Computed values

V9CrFe2Ga4 intermetallic (Pm, No. 6) | DFT (PBE) | net moment 0.00 μB/formula unit